Cl₄F₂K₂Ru (C2/m, no. 12)
functional: r2SCAN meta-GGA
conventional cell volume (18 atoms): 403.7 Å³
volume per atom: 22.43 Å³

NbZrTi2N4 (P4/mmm)
functional: DFT (PBEsol)
cell volume V: 82.64 Å³
number of formula units Z: 1

B₄NP₃ (P-43m, no. 215)
functional: DFT (PBEsol)
conventional cell volume: 80.22 Å³
number of atoms in the cell: 8

Nb₂P₃Si (P-4m2, no. 115)
functional: r2SCAN meta-GGA
conventional cell volume (6 atoms): 90.42 Å³

HfTe₂ (P-3m1, no. 164)
functional: optB86b-vdW
conventional cell volume (3 atoms): 89.37 Å³
volume per atom: 29.79 Å³

sphalerite (SZn)
functional: r2SCAN meta-GGA
unit cell volume (8 atoms): 156.6 Å³

ordered Cs₀.₅Rb₀.₅N₃ (P4/nbm, no. 125)
functional: r2SCAN meta-GGA
unit cell volume: 322.4 Å³
number of atoms in the cell: 16

As₆K₃La₅ (R3, no. 146)
functional: r²SCAN+rVV10
unit cell volume (hexagonal axes): 1217 Å³
number of atoms in the cell: 42

C₃Hf₂NbW (P-1, no. 2)
functional: r2SCAN meta-GGA
conventional cell volume: 181.4 Å³
number of atoms in the cell: 14

In₃LaSe₆Y₂ (C2/m, no. 12)
functional: HSE06 hybrid DFT
unit-cell volume: 712.9 Å³
number of atoms in the cell: 24
volume per atom: 29.70 Å³

PtSe (Fm-3m)
functional: DFT (PBE)
conventional cell volume: 149.4 Å³
number of formula units Z: 4

Cs2SrI3Cl (Immm)
functional: PET-MAD-S 1.6 (machine-learned potential)
unit cell volume: 709.3 Å³
number of atoms in the cell: 14

K₂NaNb₂O₁₄P₃ (Cc, no. 9)
functional: r2SCAN meta-GGA
volume of the unit cell (88 atoms): 1191 Å³

ordered Ti₂Ga₀.₅Al₀.₅N (P-6m2, no. 187)
functional: optPBE-vdW
volume of the conventional unit cell (8 atoms): 106.1 Å³
volume per atom: 13.26 Å³

delta-Al₃Pd₂ (P-3m1, no. 164)
functional: DFT (PBEsol)
unit cell volume: 78.90 Å³
number of formula units Z: 1

Ga₄In₂S₃Se₂Te (Cm, no. 8)
functional: HSE06+D3
unit cell volume: 633.6 Å³
number of formula units Z: 2
volume per atom: 26.40 Å³

Co₅Ti (Cmmm, no. 65)
functional: r2SCAN meta-GGA
unit-cell volume: 136.9 Å³
number of atoms in the cell: 12

AlGa₃N₄ (Pm, no. 6)
functional: DFT (PBEsol)
unit cell volume: 89.09 Å³
number of formula units Z: 1
volume per atom: 11.14 Å³

AlS₄Y₅ (I4/m, no. 87)
functional: r2SCAN meta-GGA
cell volume (Z = 2): 448.8 Å³
volume per atom: 22.44 Å³

NbGe2 (I4/mmm)
functional: r2SCAN meta-GGA
cell volume V (Z = 2): 97.56 Å³

Mg3CdO4 (P3m1)
functional: WC
volume of the unit cell (8 atoms): 105.5 Å³

SnTi₂Zn₂ (Cmmm, no. 65)
functional: r2SCAN meta-GGA
unit cell volume: 165.3 Å³
number of formula units Z: 2

cubic CeO₂
functional: optB86b-vdW
unit-cell volume (12 atoms): 160.9 Å³

NbSn4S8Se2 (C2/m)
functional: rev-vdW-DF2
conventional cell volume: 694.4 Å³
number of formula units Z: 2

B2 NbRu
functional: revTPSS
unit cell volume (Z = 1): 31.20 Å³

AuBr₅C₃ClN (P2₁/m, no. 11)
functional: HSE06+D3
remark: doubtful: the cell's symmetry or starting geometry may have kept it from a lower structure
volume of the conventional unit cell: 586.2 Å³
number of atoms in the cell: 22

ZrTiO4 (Pmmn)
functional: DFT-LDA
conventional cell volume: 120.6 Å³
number of atoms in the cell: 12

sylvite (ClK)
functional: DFT-LDA
cell volume V (8 atoms): 222.5 Å³

Ba₂O₆ScTa (P4/mmm, no. 123)
functional: MACE-MPA-0 (machine-learned potential)
conventional cell volume: 145.0 Å³
number of formula units Z: 1

Al₃Cu₄PtRu₂ (P3m1, no. 156)
functional: DFT (PBEsol)
cell volume V (Z = 1): 146.3 Å³
volume per atom: 14.63 Å³

B11 TiAg (P4/nmm)
functional: r2SCAN meta-GGA
volume of the unit cell (4 atoms): 68.52 Å³

AgLaTe₂ (P2₁/c, no. 14)
functional: r²SCAN+rVV10
cell volume V: 538.2 Å³
number of atoms in the cell: 16